Computed values

| crystal | space group | system | theory | remark | result |
|---|---|---|---|---|---|
| Bi₂AlS₄I | C2/m | - | r2SCAN+rVV10 | - | I 5p electron count per atom (filled states) 5.4; centre of gravity of the occupied I 5p states with respect to the top of the valence band -1.42 eV |
| Ba3CaRh2O9 | C2/c | - | DFT (r2SCAN) | - | plasma frequency 1.07 eV; √⟨v_F²⟩ 1.42 ×10⁵ m/s; electrical resistivity times electron MFP 65.8 ×10⁻¹⁶ Ω m²; lowest plasma frequency ω_p 0.73 eV; max. plasma freq. 1.52 eV; product of bulk resistivity and mean free path (ρ_0λ) along the optimal axis 34.0 ×10⁻¹⁶ Ω m² |
| InGa4I5 | Immm | - | r2SCAN+rVV10 | - | average volume per atom 35.5 Å3/atom |
| MgCo₂MnO₆ | R3 | temperature: 300, mass of: Co, mass: 27.0 | Boltzmann equation in r2SCAN+U, with Co's mass set to 27 | without scattering by spins | r2SCAN+U phonon thermal conductivity in the b direction at 300 K from the Boltzmann transport equation with one element's atomic mass changed 31.99 W/(m·K); κ_ph ∥ c (300 K, phonon BTE, r2SCAN+U, mass of one atomic species changed) 38.16 W/(m·K) |